First-principles data

At the r2SCAN level, BaPt(SO4)2 in C2/m shows a shear modulus of 13.9 GPa, a modulus of elasticity of 36.5 GPa, a Poisson's ratio of 0.31, a crystallographic density Dx of 4.57 g cm⁻³, a bulk modulus (K) of 21.2 GPa and a universal elastic anisotropy index of 10. At the r2SCAN level, Hf4FeCo in I422 shows a shear modulus of 39.9 GPa, a modulus of elasticity of 108 GPa, a Poisson's ratio of 0.36, a crystallographic density Dx of 12.8 g cm⁻³, a bulk modulus (K) of 129 GPa and a universal elastic anisotropy index of 1.2. At the r2SCAN level, MnP3 in Pnma shows a shear modulus of 93.4 GPa, a modulus of elasticity of 218 GPa, a Poisson's ratio of 0.17, a crystallographic density Dx of 4.18 g cm⁻³, a bulk modulus (K) of 98.0 GPa and a universal elastic anisotropy index of 1.6. At the r2SCAN level, YTiCo2 in P4/mmm shows a shear modulus of 61.1 GPa, a modulus of elasticity of 154 GPa, a Poisson's ratio of 0.26, a crystallographic density Dx of 6.58 g cm⁻³, a bulk modulus (K) of 106 GPa and a universal elastic anisotropy index of 0.17. According to r2SCAN, PrVO4 in I41/amd has a shear modulus of 40.3 GPa, a modulus of elasticity of 109 GPa, a Poisson's ratio of 0.35, a crystallographic density Dx of 4.77 g cm⁻³, a bulk modulus (K) of 121 GPa and a universal elastic anisotropy index of 5.5. Measurements on it find a density of 4820 kg/m³, or 4.82 g/cm³. According to r2SCAN, TiNi6Ge in P4/mmm has a shear modulus of 100 GPa, a modulus of elasticity of 260 GPa, a Poisson's ratio of 0.30, a crystallographic density Dx of 8.76 g cm⁻³, a bulk modulus (K) of 214 GPa and a universal elastic anisotropy index of 0.58. According to r2SCAN, Hf2Bi in C2/m has a shear modulus of 53.8 GPa, a modulus of elasticity of 137 GPa, a Poisson's ratio of 0.28, a crystallographic density Dx of 13.3 g cm⁻³, a bulk modulus (K) of 102 GPa and a universal elastic anisotropy index of 1.0. According to r2SCAN, SrAg4Sb2 in R-3m has a shear modulus of 13.1 GPa, a modulus of elasticity of 36.4 GPa, a Poisson's ratio of 0.39, a crystallographic density Dx of 7.68 g cm⁻³, a bulk modulus (K) of 55.9 GPa and a universal elastic anisotropy index of 25. At the r2SCAN level, TiSiAs in P4/nmm shows a shear modulus of 100 GPa and a modulus of elasticity of 241 GPa. At the r2SCAN level, RhCu4Zn5 in P4/mmm shows a shear modulus of 49.5 GPa, a modulus of elasticity of 133 GPa, a Poisson's ratio of 0.35, a crystallographic density Dx of 8.99 g cm⁻³, a bulk modulus (K) of 144 GPa and a universal elastic anisotropy index of 5.2. At the r2SCAN level, SrRhGa4 in Pmma shows a shear modulus of 36 GPa and a modulus of elasticity of 92 GPa. At the r2SCAN+rVV10 level, Na4Ge2Te5 in P-1 shows a shear modulus of 12 GPa and a modulus of elasticity of 30 GPa. At the r2SCAN level, Ba2Sr6PdPt in Fm-3m shows a shear modulus of 11.3 GPa, a modulus of elasticity of 28.4 GPa, a Poisson's ratio of 0.26, a crystallographic density Dx of 3.97 g cm⁻³, a bulk modulus (K) of 20.1 GPa and a universal elastic anisotropy index of 0.06. According to r2SCAN+U, MgNiF4 in I41md has a shear modulus of 48.8 GPa, a modulus of elasticity of 128 GPa, a Poisson's ratio of 0.31, a crystallographic density Dx of 4.00 g cm⁻³, a bulk modulus (K) of 114 GPa and a universal elastic anisotropy index of 1.7. According to r2SCAN, Li6OsN4 in P42/nmc has a shear modulus of 66.1 GPa, a modulus of elasticity of 159 GPa, a Poisson's ratio of 0.20, a crystallographic density Dx of 4.46 g cm⁻³, a bulk modulus (K) of 87.2 GPa and a universal elastic anisotropy index of 0.04. According to r2SCAN, TiTaW4 in Cmmm has a shear modulus of 98.3 GPa, a modulus of elasticity of 261 GPa, a Poisson's ratio of 0.33, a crystallographic density Dx of 16.5 g cm⁻³, a bulk modulus (K) of 252 GPa and a universal elastic anisotropy index of 0.14. At the r2SCAN level, Ba2MgGa7 in P-4m2 shows a shear modulus of 35.2 GPa, a modulus of elasticity of 85.5 GPa, a Poisson's ratio of 0.22, a crystallographic density Dx of 5.69 g cm⁻³, a bulk modulus (K) of 50.1 GPa and a universal elastic anisotropy index of 0.39. At the r2SCAN+U level, CsK2Fe3(P2O7)2Cl in P-1 shows a shear modulus of 28.8 GPa, a modulus of elasticity of 71.5 GPa, a Poisson's ratio of 0.24, a crystallographic density Dx of 3.38 g cm⁻³, a bulk modulus (K) of 45.0 GPa and a universal elastic anisotropy index of 0.58. According to r2SCAN, ScRh3 in Pm-3m has a shear modulus of 91.9 GPa, a modulus of elasticity of 240 GPa, a Poisson's ratio of 0.31, a crystallographic density Dx of 9.93 g cm⁻³, a bulk modulus (K) of 205 GPa and a universal elastic anisotropy index of 0.91. According to r2SCAN+rVV10, BiInSe2 in R3m has a shear modulus of 13.9 GPa, a modulus of elasticity of 36.0 GPa, a Poisson's ratio of 0.30, a crystallographic density Dx of 6.84 g cm⁻³, a bulk modulus (K) of 28.7 GPa and a universal elastic anisotropy index of 0.23. According to r2SCAN, YCuSi2 in Cmcm has a shear modulus of 69.7 GPa, a modulus of elasticity of 174 GPa, a Poisson's ratio of 0.25, a crystallographic density Dx of 5.15 g cm⁻³, a bulk modulus (K) of 112 GPa and a universal elastic anisotropy index of 0.18. At the r2SCAN level, ScPt2Sn in P63/mmc shows a shear modulus of 52.3 GPa, a modulus of elasticity of 141 GPa, a Poisson's ratio of 0.35, a crystallographic density Dx of 12.3 g cm⁻³, a bulk modulus (K) of 157 GPa and a universal elastic anisotropy index of 0.24. At the r2SCAN+U level, Mn2FeRuO6 in R3 shows a shear modulus of 65 GPa and a modulus of elasticity of 171 GPa. According to r2SCAN+rVV10, CsK2O in P-1 has a shear modulus of 2.2 GPa, a modulus of elasticity of 5.9 GPa, a Poisson's ratio of 0.33, a crystallographic density Dx of 2.18 g cm⁻³, a bulk modulus (K) of 5.3 GPa and a universal elastic anisotropy index of 12. According to r2SCAN, ordered TiNiRhGa0.5Al0.5 in P-4m2 has a shear modulus of 73.9 GPa, a modulus of elasticity of 197 GPa, a Poisson's ratio of 0.33, a crystallographic density Dx of 8.04 g cm⁻³, a bulk modulus (K) of 196 GPa and a universal elastic anisotropy index of 1.5. At the r2SCAN+rVV10 level, AgIn5Te8 in P-42m shows a shear modulus of 14.4 GPa, a modulus of elasticity of 37.1 GPa, a Poisson's ratio of 0.29, a crystallographic density Dx of 5.78 g cm⁻³, a bulk modulus (K) of 29.3 GPa and a universal elastic anisotropy index of 1.1. At the r2SCAN level, MgSnP2O7 in P21/c shows a shear modulus of 36.4 GPa, a modulus of elasticity of 88.2 GPa, a Poisson's ratio of 0.21, a crystallographic density Dx of 3.66 g cm⁻³, a bulk modulus (K) of 49.3 GPa and a universal elastic anisotropy index of 0.72. At the r2SCAN+rVV10 level, In4Sb3Se in I-42m shows a shear modulus of 10 GPa and a modulus of elasticity of 28 GPa. At the r2SCAN level, PrAuIn in P-62m shows a shear modulus of 29.9 GPa, a modulus of elasticity of 79.9 GPa, a Poisson's ratio of 0.34, a crystallographic density Dx of 10.1 g cm⁻³, a bulk modulus (K) of 82.4 GPa and a universal elastic anisotropy index of 3.0. At the r2SCAN level, Nd2Ni2Al in Immm shows a shear modulus of 29 GPa and a modulus of elasticity of 78 GPa. According to r2SCAN, Y3Ni4Zn2 in Amm2 has a shear modulus of 32.3 GPa, a modulus of elasticity of 87.4 GPa, a Poisson's ratio of 0.35, a crystallographic density Dx of 6.82 g cm⁻³, a bulk modulus (K) of 98.3 GPa and a universal elastic anisotropy index of 0.40. According to r2SCAN, Y2GeSi2 in Immm has a shear modulus of 55.7 GPa, a modulus of elasticity of 136 GPa, a Poisson's ratio of 0.22, a crystallographic density Dx of 4.91 g cm⁻³, a bulk modulus (K) of 80.6 GPa and a universal elastic anisotropy index of 0.28.